First-principles data

| formula | space group | case | method | remark | result |
|---|---|---|---|---|---|
| NaPaCl6 | R-3 | - | r2SCAN+rVV10 shifted to the HSE06 gap | - | onset of direct absorption at 1 per μm 4.35 eV; calculated onset above band gap 0.03 eV; onset of direct absorption at 10 per μm 4.61 eV; direct absorption at 589 nm 0.00 per μm; efficiency of an ideal solar cell 0.5 μm thick by direct absorption 0.0 % |
| α-SnS | Pnma | S on Sn's site | r2SCAN+rVV10 with HSE06 band edges | further charges may be stable | transition level above valence band (0/-2) 0.51 eV; transition level below conduction band (0/-2) 0.66 eV |
| Cr3AlC | Pm-3m | - | r2SCAN | - | shear modulus 138 GPa; Young's modulus 321 GPa; Poisson ratio 0.17; density 5.28 g/cm³; hydrostatic bulk modulus 160 GPa; universal anisotropy index 0.12 |
| Ti3Mn3Ge2Si | P-62m | - | r2SCAN | - | electrons per atom (filled shells, Ti 3d) 3.0; band centre from the Fermi level (filled shells, Ti 3d) -1.81 eV; electrons per atom (filled shells, Mn 3d) 5.7; band centre from the Fermi level (filled shells, Mn 3d) -2.74 eV; electrons per atom (filled shells, Ge 4s) 1.4; band centre from the Fermi level (filled shells, Ge 4s) -9.42 eV |